r2SCAN meta-GGA gives Y3Ni2Rh4 in #2 a D(EF) of 0.72 per eV per atom.
r2SCAN meta-GGA predicts that CaAu2Ga2 in P4/nmm has a D(EF) of 0.36 per eV per atom.
r2SCAN+rVV10 predicts that Rb2Sc2Bi2S in #139 has a D(EF) of 0.19 per eV per atom.
r2SCAN meta-GGA gives CeMgPd in #189 a D(EF) of 0.94 per eV per atom.
r2SCAN meta-GGA gives CaLa2PtAl3Ge2 in #38 a D(EF) of 0.45 per eV per atom.
r2SCAN meta-GGA gives ScMnC2 in #194 a D(EF) of 0.28 per eV per atom.
r2SCAN meta-GGA gives Pd6PtCu in P4/mmm a D(EF) of 1.22 per eV per atom.
r2SCAN+rVV10 gives NaPu5Cl12 in #12 a D(EF) of 0.71 per eV per atom.
r2SCAN meta-GGA predicts that LaRhCuGa2 in #119 has a D(EF) of 0.95 per eV per atom.
r2SCAN meta-GGA predicts that Zr2V3Ru in #194 has a D(EF) of 0.74 per eV per atom.
r2SCAN meta-GGA predicts that Mg3RhIn in #12 has a D(EF) of 0.41 per eV per atom.
r2SCAN meta-GGA predicts that Ca3YPd4 in #123 has a D(EF) of 0.33 per eV per atom.
r2SCAN meta-GGA predicts that Sc2ZrPt9 in #123 has a D(EF) of 0.55 per eV per atom.
r2SCAN meta-GGA predicts that Y2Pd2In in #65 has a D(EF) of 0.46 per eV per atom.
r2SCAN meta-GGA predicts that VCo3Zn2 in #65 has a D(EF) of 0.36 per eV per atom.
r2SCAN meta-GGA predicts that Ni3PtZn4 in #47 has a D(EF) of 0.27 per eV per atom.